Calculations on (C6H8N4)I2 (C2/m) with r2SCAN+rVV10 yield a volume of 12.4 Å³/atom.